Calculated properties

crystal & space group & system & method & remark & result \\
\hline
Al3 Ga1 La2 Pd4 & P-4m2 & -1.2% uniaxial strain parallel to [001] & HSE06 & - & calculated band gap 0.00 eV \\
HgAuF5 & P-1 & - & r2SCAN+rVV10 shifted to the HSE06 gap & - & refractive index at long wavelengths 1.84; electronic permittivity 3.40; refractive index at 589 nm 1.88; birefringence at long wavelengths 0.303; birefringence at 589 nm 0.332; Abbe number 29 \\
C1 Si6 Sn3 & Imm2 & under 1 GPa & r2SCAN & - & lowest optical phonon at the zone centre (negative if imaginary) 58.01 cm⁻¹ \\
Fe2 Li1 N3 Sr2(110) surface & C2/c & outermost layer FeN, subsurface Sr, from the bulk band edges & r2SCAN & - & surface electron affinity 2.20 eV \\
Mg2CrSbO6 & P21/m & - & r2SCAN+U & - & field gradient Vzz (Cr) -2.02 ×10²¹ V/m²; field gradient's asymmetry (Cr) 0.44; quadrupole coupling size (Cr) 7.33 MHz; highest NQR line (Cr) 3.78 MHz; field gradient Vzz (Sb) 15.8 ×10²¹ V/m²; field gradient's asymmetry (Sb) 0.27 \\
glassy Te54Ge27In19 & - & - & r2SCAN & a learned potential made the glass & static dielectric constant 25.295 \\
gamma-Ge3N4 & Fd-3m & - & a fit to the RPA's screening (on r2SCAN's bands) & - & inverse range of the screening 1.49 Å⁻¹ \\
Bi2 Mn1 O8 Pt1 & Cmmm & - & r2SCAN & - & volume 12.5 Å³/atom \\
F1 Ga1 Te1 & Pnnm & for T = 300 K & r2SCAN+rVV10 & - & median speed (heat carriers along the worst direction) 1.2 km/s; median lifetime (heat carriers along the worst direction) 24 ps \\
Al5 Rh1 Sc1 & P4/mmm & hydrogen interstitial defect & r2SCAN & - & binding energy of one added H atom -0.58 eV; volume that one added H atom takes up 3.0 Å³; change of the cell's net moment with one H atom added 0.00 μB \\
Ba2 Bi2 Pb1 & Immm & - & HSE06 with spin-orbit coupling & - & calculated band gap 0.00 eV \\
MgMoPt6 & P4/mmm & - & r2SCAN & - & sizes of spin moments (with spin-orbit coupling, Mo) 0.51 μB \\